Rh5Ir (C2/m, No. 12)
functional: DFT (r2SCAN)
wavelength of the dip in R(λ): 390 nm
reflectance at the dip: 73 %

double perovskite Ca2FeReO6
functional: DFT (r2SCAN)
magnitude of the spin contribution to the iron magnetic moment in the presence of SOC: 3.73 μB
magnitude of the spin contribution to the rhenium magnetic moment in the presence of SOC: 0.68 μB
net spin moment with SOC: 3.05 μB per formula unit

MgNiPd14 (Amm2, No. 38)
functional: DFT (r2SCAN)
net magnetization: 0.26 T
degree of spin polarisation at the Fermi energy: -69 %

LaCuSnS3 (P21/m)
functional: r2SCAN with spin–orbit coupling
valence-band spin-splitting energy: 0.00 meV
valence-band linear Rashba/Dresselhaus spin-splitting coefficient: 0.00 eV Å
conduction-electron spin splitting: 0.00 meV
conduction-band spin-splitting constant α: 0.00 eV Å

TaRhCo4 (F-43m, No. 216)
functional: hybrid DFT (HSE06)
electronic density of states near the Fermi level (within about 0.2 eV): 0.505 states/eV per atom
spin polarization around the Fermi energy: -46.00 %
maximum site-projected spin moment: 2.094 μB

Ba3AlSb3 (Cmce, No. 64)
functional: r2SCAN+rVV10
formation enthalpy: -1.14 eV per atom

AgTl2AsTe2 (I-4m2, No. 119)
functional: mBEEF
mean atomic volume: 33.4 Å3/atom

Mg2Pd5Al (Pbam, No. 55), (100) face, 13.5 Å thick layer
functional: DFT (PBEsol)
γ_surf: 1.74 J/m^2

NbCoPtSi2 (I-4m2)
functional: RPA@PBEsol
remark: doubtful: it includes the strain energy of another functional's geometry
formation enthalpy: -0.45 eV per atom

LaCuAu11 (C2/m, No. 12)
functional: DFT (r2SCAN)
copper electric field gradient (V_zz): 3.16 ×10²¹ V/m²
η_Q(Cu): 0.61
abs(C_Q) for Cu: 16.8 MHz
highest nuclear quadrupole resonance frequency of copper: 8.93 MHz

RbBa2OsO5 (Immm, No. 71)
functional: hybrid DFT (HSE06)
theoretical VBM–CBM gap: 2.59 eV

SrAl2Si2O8 (P-4)
functional: DFT (r2SCAN)
formation enthalpy: -3.19 eV per atom